Calculated properties

When PbGeO2 in P4/nmm is calculated with DFT (LDA), the unit cell volume is 129.0 Å³ and the number of formula units Z is 2.
We ran DFT (LDA) on Sc3Pb in Pm-3m and found that its unit cell volume is 86.74 Å³ and its number of formula units Z is 1.
When YLuCo2C2 in Fmmm is calculated with DFT-HSE06 (remark: doubtful), the unit cell volume (48 atoms) is 733.8 Å³.
We ran r2SCAN+rVV10 on Rb2Te3 in Pnma and found that its unit cell volume (Z = 4) is 799.2 Å³ and its volume per atom is 39.96 Å³.
When ordered PbZnS1.5Te0.5 in Amm2 is calculated with DFT-PBEsol, the unit cell volume (16 atoms) is 431.0 Å³.
We ran DFT-PBEsol on La2Pd4Pt2Ga in C2/m and found that its unit cell volume is 333.1 Å³, its number of formula units Z is 2 and its volume per atom is 18.51 Å³.
When LiNbO3-type ZnPbO3 in R3c is calculated with DFT-PBEsol, the unit cell volume (hexagonal axes) is 366.5 Å³, the number of atoms in the cell is 30 and the volume per atom is 12.22 Å³.
When Ta2Nb2Mn in Fmmm is calculated with HISS, the unit cell volume (20 atoms) is 329.4 Å³ and the volume per atom is 16.47 Å³.
When Ti3AsS3 in P6_3/m is calculated with DFT-r2SCAN, the unit cell volume is 280.4 Å³, the number of formula units Z is 2 and the volume per atom is 20.03 Å³.
We ran DFT-r2SCAN on KCuScSe3 in Cmcm and found that its unit cell volume is 586.6 Å³ and its number of atoms in the cell is 24.
When ilmenite-type lithium niobate is calculated with MACE-MPA-0 (machine-learned potential), the unit cell volume (hexagonal axes, Z = 6) is 352.5 Å³.
We ran DFT-PBEsol on In4GaAs4Sb in R3m and found that its unit cell volume (hexagonal axes) is 847.8 Å³ and its number of formula units Z is 3.
We ran PET-OMat-S (machine-learned potential) on Hf2N2Se in P6_3/mmc and found that its unit cell volume (10 atoms) is 150.5 Å³.
When Y3MgAgAu2Al2 in Amm2 is calculated with DFT-r2SCAN, the unit cell volume is 388.1 Å³, the number of formula units Z is 2 and the volume per atom is 21.56 Å³.
When titanium monosulfide in P-6m2 is calculated with DFT-PBE, the unit cell volume is 29.76 Å³, the number of atoms in the cell is 2 and the volume per atom is 14.88 Å³.
When Hg4Se3S in Amm2 is calculated with DFT-r2SCAN, the unit cell volume is 482.3 Å³ and the number of atoms in the cell is 16.
We ran MACE-MPA-0 (machine-learned potential) on Pt7Rh in P4/mmm and found that its unit cell volume (Z = 1) is 126.3 Å³.
We ran PET-OMat-S (machine-learned potential) on Ni3FePd5Co3 in P31m and found that its unit cell volume (Z = 1) is 156.2 Å³.
We ran PET-OMAD-S (machine-learned potential) on Ga4Se3Te3 in C2 and found that its unit cell volume is 552.8 Å³ and its number of formula units Z is 2.
We ran DFT-PBEsol on CoTa2 in Fm-3m and found that its unit cell volume (Z = 4) is 202.2 Å³.
When YPb3 in Pm-3m is calculated with PET-OMat-S (machine-learned potential), the unit cell volume is 117.6 Å³ and the number of formula units Z is 1.
When OsSbTe in P2_1/c is calculated with r2SCAN+rVV10, the unit cell volume (12 atoms) is 268.3 Å³.
We ran SevenNet-l3i5 (machine-learned potential) on Pb3Zr2SnO9 in Amm2 and found that its unit cell volume (Z = 2) is 447.8 Å³.
We ran DFT-r2SCAN on FeNi6Al in P4/mmm and found that its unit cell volume (Z = 1) is 87.36 Å³ and its volume per atom is 10.92 Å³.